First-principles data

HSE06 predicts that NbBaF6 (R-3m, #166) has a largest absolute integrated magnetization in any Nb atomic sphere of 0.49 μ_B.